compound & space group & case & method & remark & result \\
\hline
antifluorite dilithium telluride & Fm$\bar{3}$m, No. 225 & -1% equibiaxial strain in (001) & r2SCAN & - & minimum optical phonon frequency ω$_{min}$ at the Γ point (imaginary modes negative) 256.9 cm⁻¹; orientationally averaged electronic relative permittivity ε$_{r}$,∞ 4.577; isotropically averaged refractive index n(λ → ∞) 2.139; extraordinary minus ordinary refractive index 0.008 \\
Zr$_{4}$AuZnC$_{2}$ & P$\bar{6}$m2, No. 187 & - & r2SCAN & - & average QTAIM atomic volume of Zr 14.0 Å³; average QTAIM atomic volume of Au 26.3 Å³; average QTAIM atomic volume of Zn 24.8 Å³; average QTAIM atomic volume of C 14.7 Å³ \\
Au$_{2}$Sn$_{3}$Pb & Pn$\bar{3}$m, No. 224 & - & PET-OMat-S (machine-learned potential) & - & polycrystalline P-wave velocity 2.425 km s⁻¹; polycrystalline transverse sound velocity 0.463 km s⁻¹; elastic-constant Debye temperature T$_{D}$ 52.51 K \\
AlZnLa$_{3}$S$_{7}$ & P6$_{3}$ & holes & r²SCAN with spin–orbit coupling & - & Seebeck coefficient at 900 K and a carrier concentration of 1e+18 cm⁻³ 715 uV/K; Seebeck coefficient at 900 K and a carrier concentration of 1e+19 cm⁻³ 517 uV/K; Seebeck coefficient at 900 K and a carrier concentration of 1e+20 cm⁻³ 321 uV/K; Seebeck coefficient at 900 K and a carrier concentration of 1e+21 cm⁻³ 137 uV/K \\
C$_{10}$H$_{16}$N$_{4}$O$_{4}$ & P2$_{1}$/c, No. 14 & - & optPBE-vdW & - & minimum optical phonon frequency ω$_{min}$ at the Γ point (imaginary modes negative) 22.06 cm⁻¹ \\
CsGa$_{3}$Te$_{8}$Cl$_{12}$ & P1, No. 1 & - & HSE06 & - & calculated band gap 1.46 eV \\
Ta$_{2}$IrS$_{6}$ & C2/m, No. 12 & - & r²SCAN+rVV10 & - & Ir 5d PDOS at E$_{F}$ (states/eV/Ir atom) 0.74; Ta 5d PDOS at E$_{F}$ (states/eV/Ta atom) 0.22; S 3p PDOS at E$_{F}$ (states/eV/S atom) 0.14 \\
Sr$_{2}$HgAsSb & Cmc2$_{1}$, No. 36 & (100) surface plane, 6.9 Å slab & TASK & - & surface ionization potential (IP) 3.80 eV \\
HfZr$_{2}$Au & P4mm, No. 99 & - & r2SCAN & - & CIE L* 83; CIELAB a* (+ red, − green) 0.00; colour coordinate b* 8; chroma in the CIE L*a*b* colour space 8 \\
HfO$_{2}$ (hafnium dioxide) & Pca2$_{1}$, No. 29 & La$_{Hf}$–La$_{Hf}$ pair & HSE06 & - & metastable E(0/−) - E$_{VBM}$ 1.13 eV; metastable E$_{CBM}$ - E(0/−) 4.95 eV; metastable E(−/2−) - E$_{VBM}$ 0.90 eV; metastable E$_{CBM}$ - E(−/2−) 5.18 eV \\
BaGd2O4 & Fd-3m & (111) surface, ending in half a plane of Gd over Ba, from the bulk band edges & r2SCAN & - & surface ionization potential (IP) 2.03 eV \\
WMo$_{2}$ & Cmcm, No. 63 & - & r2SCAN & - & Fermi-level density of states g(E$_{F}$) in the presence of SOC 0.47 per eV per atom \\
Ba$_{6}$Mg$_{11}$F$_{34}$ & P$\bar{1}$, No. 2 & temp. 600 K & r2SCAN & - & phononic part of the thermal conductivity 1.3 W m-1 K-1; monoisotopic lattice thermal conductivity 1.3 W m-1 K-1; lattice thermal conductivity at a grain size of 100 nm 1.2 W m-1 K-1; phononic thermal diffusivity 0.44 mm²/s; heat capacity at constant volume (C$_{v}$) 3.01 MJ/(m³ K); heat-capacity-weighted relative anharmonic linewidth (% of phonon frequency) 7.8 \\
EuClF & P4/nmm & - & r²SCAN shifted to the HSE06 gap & - & refractive index n (λ → ∞) 1.73; electronic contribution to the dielectric constant 2.99; refractive index at a wavelength of 589 nm 1.77; optical anisotropy Δn in the long-wavelength limit 0.006; birefringence at 589 nm 0.006; Abbe number 22 \\
SrNdCuS$_{3}$ & Pnma, No. 62 & - & r2SCAN & - & B/G 1.70; longitudinal wave velocity 4.59 km s⁻¹; transverse acoustic velocity 2.64 km s⁻¹; mean sound velocity v$_{m}$ 2.93 km s⁻¹; Debye temp. 306 K; minimum lattice thermal conductivity 0.68 W m-1 K-1 \\
BaGa$_{2}$As$_{2}$ & P2$_{1}$/c, No. 14 & P$_{As}$, 4e site at (0.29, 0.11, 0.97), most favorable growth conditions for the defect & r²SCAN+rVV10 with HSE06 band edges & - & midgap formation energy 0.04 eV \\
Ba$_{2}$TaAs$_{3}$ & Cmcm, No. 63 & temp. 600 K & r²SCAN+rVV10 & metallic, and in good metals electrons carry most of the heat; the lattice part leaves out scattering by electrons, so may be too high & lattice thermal conductivity κ$_{L}$ in the a direction 1.1 W m-1 K-1; lattice thermal conductivity along the b axis 1.0 W m-1 K-1; lattice thermal conductivity κ$_{l}$ in the c direction 1.6 W m-1 K-1 \\
TiAu3Zn5 & P63/mcm & - & r2SCAN & - & first-neighbor distance r(Au–Zn) 2.56 Å; d$_{NN}$(Ti–Ti) 2.72 Å; d$_{NN}$(Zn–Zn) 2.72 Å \\
Sn$_{2}$Sb$_{2}$Se$_{5}$ & P$\bar{3}$m1, No. 164 & - & r²SCAN+rVV10 shifted to the HSE06 gap & - & calculated excess of the optical onset over the energy gap 0.22 eV; direct optical absorption onset E$_{onset}$ at 10 μm⁻¹ 0.97 eV; absorption coefficient at 589 nm from direct transitions 71 per μm; ideal solar cell efficiency η (thickness L = 0.5 μm, direct absorption) 8.2 % \\
Pb$_{2}$SnTiO$_{6}$ & R3m, No. 160 & - & PBEsol & without LO-TO splitting & maximum zone-center phonon frequency (no LO-TO splitting) 775 cm⁻¹ \\
double perovskite La$_{2}$ZnPtO$_{6}$ & - & Al$_{Zn}$ & r²SCAN with HSE06 band edges & - & E(+/0) - E$_{VBM}$ 2.47 eV; E$_{CBM}$ - E(+/0) 0.88 eV \\
Cu(OH)F (copper(II) hydroxyfluoride) & P2$_{1}$/c, No. 14 & (010) surface plane, CuF-terminated, with OH beneath & r²SCAN+rVV10 & - & outward relaxation of surface Cu atoms relative to the slab center -0.16 Å; outward relaxation of surface F atoms relative to the slab center 0.02 Å \\
MnFe6Ge & P-6m2 & - & r2SCAN & - & ε″ (interband, 0.5 eV) 81; ε″ (interband, 0.75 eV) 51; ε″ (interband, 1 eV) 34; ε″ (interband, 1.25 eV) 30; ε″ (interband, 1.5 eV) 27; ε″ (interband, 2 eV) 31 \\
Na2CaPuBr8 & P2/m & - & r²SCAN+rVV10 shifted to the HSE06 gap & - & calculated excess of the optical onset over the energy gap 0.04 eV; direct optical absorption onset E$_{onset}$ at 10 μm⁻¹ 4.38 eV; absorption coefficient at 589 nm from direct transitions 6.0 per μm; ideal solar cell efficiency η (thickness L = 0.5 μm, direct absorption) 29.5 % \\